| formula | space group | case | functional | result |
|---|---|---|---|---|
| AlBeCuO3 | P3m1, No. 156 | - | hybrid DFT (HSE06) | calculated E_gap 3.77 eV |
| MgCu2Zn | P4/mmm | - | DFT (r2SCAN) | mean atomic volume 13.8 Å³ per atom |
| Ge3Si2C | P3m1 | +1% biaxial strain in the (10-10) plane | SG4 | density of states N(E) averaged over approximately E_F ± 0.2 eV 0.112 states/eV per atom; ΔE vs. the undeformed cell 2.086 meV/atom; mean biaxial stress (tension positive) 1.914 GPa |
| PdCoFe2N | P4/mmm, No. 123 | - | DFT (r2SCAN) | unscreened free-electron (Drude) plasma energy 3.35 eV; lowest of the three principal unscreened plasma energies 3.21 eV; solar absorptance of an opaque sample 47 %; T_lum (film thickness 10 nm) 25 %; spectral width of the hyperbolic regime 0.00 eV; mean imaginary dielectric constant ε₂ due to interband transitions at wavelengths of 800 to 2500 nm 26 |